First-principles data

## HfTiMnNiSi₂ [#157]
r2SCAN+rVV10 results
net magnetic moment: 1.78 μB/formula unit

## SrMnO₃ [#15]
r2SCAN+U results
total spin moment per formula unit: 0.00 μB

## CuZn₄O₅ [#160]
DFT (PBEsol) results
magnetic moment: 0.40 μB per formula unit

## PbY₄N₃ [#194]
r2SCAN meta-GGA results
total spin moment: 0.00 μB/formula unit

## PdCrTe₄ [#10]
PBEsol+SOC results
remark: other calculations of this phase find no net moment
magnetic moment: 2.72 μB per formula unit

## Sm₂O₂S [#164]
mBEEF results
remark: other calculations of this phase find no net moment
net moment: 10.00 μB/formula unit

## Li₂Ba₆NF₁₁ [#164]
r2SCAN meta-GGA results
magnetic moment: 0.00 μB per formula unit

## C14 Ti₂Ni₃Si
DFT (PBE) results
total spin moment per formula unit: 0.00 μB

## ZrCo2Si2 [P4/nmm]
r2SCAN meta-GGA results
magnetic moment per formula unit: 0.00 μB

## CuGaO [#129]
r2SCAN meta-GGA results
net moment: 0.00 μB/formula unit

## Rb₂HfF₆ [#164]
r2SCAN meta-GGA results
net magnetisation per formula unit: 0.00 μ_B

## K₂NiO₂ [#139]
PW91 results
remark: other calculations of this phase find no net moment
total spin moment: 2.0 μB/formula unit

## Na5MgSiP [P-6m2]
LAK results
total spin moment: 0.00 μB/formula unit

## Rb₂MnBr₄ [#139]
r2SCAN+U+rVV10 results
total magnetic moment: 0.00 μB per formula unit

## MnFeCo₃Ni₃ [#99]
DFT (PBEsol) results
remark: another spin order may be lower
total magnetic moment: 10.78 μB per formula unit

## MnCoB [#38]
r2SCAN meta-GGA results
total spin moment: 4.5 μB/formula unit

## Sr₂BiTaO₆ [#36]
r2SCAN meta-GGA results
total magnetic moment: 0.00 μB per formula unit

## GeAs₂S₅ [#52]
r2SCAN+rVV10 results
magnetic moment: 0.00 μB/formula unit

## Ni₃Ga [#221]
DFT-LDA results
net moment per formula unit: 0.68 μB

## InPbCrF₆ [#143]
LDA+U+SOC results
remark: another spin order may be lower
net moment: 3.00 μB/formula unit

## perovskite RbMnF₃
r2SCAN+rVV10 results
total spin moment: 0.00 μB/formula unit

## CrWO₄ [#71]
r2SCAN meta-GGA results
total spin moment per formula unit: 0.00 μB

## Li₇Cu₂Si [#74]
r2SCAN meta-GGA results
magnetic moment: 0.00 μB per formula unit

## BaS₃ [#113]
r2SCAN+rVV10 results
net moment per formula unit: 0.00 μB